First-principles data

compound & symmetry & case & functional & remark & result \\
\hline
Fe$_{2}$Ni$_{6}$Rh & C2/m & - & r²SCAN & - & elastic stiffness C11 334 GPa; elastic stiffness C12 174 GPa; elastic stiffness C13 132 GPa; elastic stiffness C22 283 GPa; elastic stiffness C23 185 GPa; elastic stiffness C33 332 GPa \\
N$_{3}$NbVZr & P$\bar{3}$m1 & - & r²SCAN & - & near-Fermi-level density of states (DOS, window half-width ≈ 0.4 eV) 0.373 states/eV per atom \\
Cu2CdSnSe2S2 & Fmm2 & F on Se's site, in the growth that favours it most & r2SCAN with HSE06 band edges & further charges may be stable & E$_{form}$ (E$_{F}$ at midgap) 0.99 eV \\
(110)-oriented LiNi$_{4}$Zn$_{8}$ surface & I4/mmm & treated as non-magnetic & r²SCAN & - & E$_{surf}$ 1.51 J m-2 \\
LaNiAu2 & Cmcm & (001) surface, 15.0 Å film & r2SCAN+rVV10 & - & E$_{surf}$ 1.51 J m-2 \\
Al$_{2}$CuNi & P4/mmm & - & PET-OMat-S (machine-learned potential) & - & mean atomic volume 12.6 A^3/atom \\
Ni$_{3}$Zn$_{22}$ & C2/m & - & r²SCAN & - & Ni 3d partial density of states at the Fermi level per eV per Ni atom 0.21; Zn 3d partial density of states at the Fermi level per eV per Zn atom 0.004 \\
CsEuS$_{4}$Si & P2$_{1}$2$_{1}$2$_{1}$ & - & r2SCAN+rVV10 & - & magnetic moment 0.86 μB per atom \\
Ce$_{2}$K$_{2}$Se$_{6}$Sn & C2/m & - & r2SCAN+rVV10 & - & K 3p PDOS per atom integrated over occupied states 6.0; band center ε_3p − E$_{VBM}$ of occupied K states -13.66 eV; Ce 5d PDOS per atom integrated over occupied states 2.1; Ce 4f PDOS per atom integrated over occupied states 1.0; band center ε_4f − E$_{VBM}$ of occupied Ce states -1.13 eV; Sn 5s PDOS per atom integrated over occupied states 1.9 \\
BiPd & P2$_{1}$/c & - & r²SCAN & - & elastic stiffness C46 -5.0 GPa \\
AuCoPd$_{6}$ & P4/mmm & - & r²SCAN & - & plasma energy ħω_p 5.52 eV; √⟨v_F²⟩ 4.05 ×10⁵ m/s; product of resistivity and mean free path 8.80 ×10⁻¹⁶ Ω m²; minimum plasma energy ħω_p 5.15 eV; Drude plasma energy (maximum over directions) 5.69 eV; ρλ product along the best axis 8.13 ×10⁻¹⁶ Ω m² \\
R-3m Ba3Nb2O8(0001) on R-3m CdCl2(0001) & - & - & r2SCAN+rVV10 & - & work of separation W$_{sep}$ 0.21 J m-2; shortest film–substrate distance 3.36 Å; interface dipole -0.14 eV \\